Simulation summary

Q: What does r²SCAN give for Ni4Sc7Y3 [C2/m]?
A: The energy above hull is 89 meV/atom, the cohesive energy is 4.42 eV/atom, the states at Fermi level is 0.74 per eV per atom, the unenhanced Sommerfeld coefficient is 24.5 mJ/(mol K²) and the density is 4.50 g/cm³.

Task: estimate the r²SCAN result for Al3PtSr [Pnma].
Answer: energy above hull 76 meV/atom, cohesive energy 4.37 eV/atom, states at Fermi level 0.33 per eV per atom, unenhanced Sommerfeld coefficient 3.85 mJ/(mol K²), density 5.90 g/cm³ and formation energy with spin-orbit coupling -0.714 eV/atom

Task: estimate the r²SCAN result for Ba2PdTaO6 [Fm-3m].
Answer: energy above hull 46 meV/atom, cohesive energy 5.89 eV/atom, states at Fermi level 0.13 per eV per atom, unenhanced Sommerfeld coefficient 3.0 mJ/(mol K²), density 7.95 g/cm³ and formation energy with spin-orbit coupling -2.574 eV/atom

Q: What does r²SCAN give for PdCu2NaCl6 [R-3]?
A: The energy above hull is 63 meV/atom, the cohesive energy is 2.99 eV/atom, the states at Fermi level is 0.42 per eV per atom, the unenhanced Sommerfeld coefficient is 9.9 mJ/(mol K²) and the density is 3.50 g/cm³.